Task: estimate the r2SCAN + SOC result for InF2 (space group C2/c).
Answer: Seebeck coefficient S (undoped, DOS scattering, 900 K) -718 μV/K